Computed values

When BSc₃Se₆ [P-1, No. 2] is calculated with r2SCAN+rVV10, the magnetic moment is 0.00 μ_B/atom.

We ran HSE on chalcopyrite ZnGeP2 [I-42d] and found that its magnetic moment is 0.00 μ_B/atom.

We ran r²SCAN on LiHf3H8 [Pm-3m] and found that its magnetic moment is 0.00 μ_B/atom.

When CrNi₅ [Cmmm, No. 65] (keeping the WNi₅ lattice) is calculated with DFT-LDA, the magnetic moment is 0.26 μ_B/atom.

When F₆KMnV [P312, No. 149] (biaxially strained by -3% in the (0001) plane, cell otherwise fixed) is calculated with HLE16, the magnetic moment is 0.78 μ_B/atom.

When ZnGa₂S₄ (zinc thiogallate) [P-3m1, No. 164] is calculated with r²SCAN, the magnetic moment is 0.00 μ_B/atom.

We ran r2SCAN+U on Fe4Mo3O15 [P3] (remark: the magnetic order is undecided) and found that its magnetic moment is 0.00 μ_B/atom.

When Na₄O₅Te [P-1, No. 2] is calculated with r²SCAN, the magnetic moment is 0.00 μ_B/atom.

We ran r²SCAN on a (11-20) slab of Co₃Ni₂Pd [P3m1, No. 156] (thickness t = 3.8 Å) and found that its magnetic moment is 1.34 μ_B/atom.

We ran HSEsol on ZrV3Ru4 [P4/mmm] and found that its magnetic moment is 0.37 μ_B/atom.

We ran r²SCAN on O₅SSi [P2₁2₁2₁, No. 19] and found that its magnetic moment is 0.00 μ_B/atom.

We ran r²SCAN on Ac₂Ge₂O₇ [P-1, No. 2] and found that its magnetic moment is 0.00 μ_B/atom.

We ran r²SCAN on AgCCrY₂ [P4/mmm, No. 123] and found that its magnetic moment is 0.51 μ_B/atom.

We ran r²SCAN on MgS₃Zn₂ [Cc, No. 9] and found that its magnetic moment is 0.00 μ_B/atom.

When CoMn₂N [P-6m2, No. 187] is calculated with GGA-PBEsol, the magnetic moment is 0.38 μ_B/atom.

When As₂K₂Si [Ibam, No. 72] is calculated with r²SCAN, the magnetic moment is 0.00 μ_B/atom.

When GaSiTc [I4/mmm, No. 139] is calculated with r²SCAN, the magnetic moment is 0.00 μ_B/atom.

When H₆K₂RuSn [Fm-3m, No. 225] is calculated with r²SCAN, the magnetic moment is 0.00 μ_B/atom.

We ran r2SCAN+rVV10 on RhVTe2 [P-3m1] and found that its magnetic moment is 0.00 μ_B/atom.

We ran r²SCAN on CeInPd [P-62m, No. 189] and found that its magnetic moment is 0.00 μ_B/atom.

When Li₄Ni₃O₁₆Sn₂Ti₃ [P1, No. 1] is calculated with r2SCAN+U, the magnetic moment is 0.14 μ_B/atom.

We ran HSEsol on B20 CoSi [P213] and found that its magnetic moment is 0.00 μ_B/atom.

When Ga₂O₃Ta [Pc, No. 7] is calculated with r²SCAN, the magnetic moment is 0.00 μ_B/atom.

When KMnTe2 [I-4m2] is calculated with r²SCAN, the magnetic moment is 1.00 μ_B/atom.

When CoTa₂O₆ (cobalt tantalate) [P4₂/mnm, No. 136] is calculated with r2SCAN+U, the magnetic moment is 0.00 μ_B/atom.

When CoIr₂Mn [P4/mmm, No. 123] is calculated with r2SCAN+rVV10 (remark: doubtful), the magnetic moment is 0.11 μ_B/atom.

When Re3Fe3AlGa [Fmmm] is calculated with optPBE-vdW, the magnetic moment is 0.72 μ_B/atom.

We ran r²SCAN on C₅Co₃Y₄ [C2/m, No. 12] and found that its magnetic moment is 0.08 μ_B/atom.

We ran GGA-PBEsol on IrNa₄S₄ [C2/m, No. 12] (remark: not the ground state) and found that its magnetic moment is 0.31 μ_B/atom.

We ran r²SCAN on TiCr₂AlC₂ (chromium titanium aluminum carbide) [P6₃/mmc, No. 194] and found that its magnetic moment is 0.00 μ_B/atom.

When BaZnOS (barium zinc oxysulfide) [Cmcm, No. 63] is calculated with r2SCAN+rVV10, the magnetic moment is 0.00 μ_B/atom.

We ran r²SCAN on CaCoCuGe₂ [I-4m2, No. 119] and found that its magnetic moment is 0.00 μ_B/atom.